Computed values

crystal, space group, system, method, remark, formation energy for E_F in the middle of the band gap [eV]
Ag7S6Ta, "Pc, No. 7", "titanium replacing tantalum, at the chemical potential limit most favorable to the defect", r²SCAN with HSE06 band edges, -, 0.02
Ca3Ga2P4, C2/c, "P vacancy, site 8f at 0.15 0.09 0.94, in the growth that favours it most", r²SCAN with HSE06 band edges, further charges may be stable, 1.87
LaCuS2, P21/c, "interstitial La, in the growth that favours it most", r²SCAN with HSE06 band edges, -, 4.24
C14H14Cl2N4Zn, "P21, No. 4", "hydrogen vacancy, 2a site (0.35, 0.9, 0.86), in equilibrium with the host's decomposition products", r²SCAN+rVV10 with HSE06 band edges, further charges may be stable, 2.70
CdSe2Zn, "R3m, No. 160", "neodymium replacing cadmium, at the chemical potential limit most favorable to the defect", r²SCAN+rVV10 with HSE06 band edges, -, 1.09
AlInP2, "I-42d, No. 122", "phosphorus vacancy, at the chemical potential limit most favorable to the defect", r²SCAN with HSE06 band edges, further charges may be stable, 2.51
Ca5Si2O8(CO3), P21/c, "Li on Ca's site, site 4e at 0.33 0.01 0.13, in the growth that favours it most", r²SCAN with HSE06 band edges, further charges may be stable, -0.36
CdZnGe2P4, I-4, "P vacancy, in the growth that favours it most", r²SCAN with HSE06 band edges, -, 1.59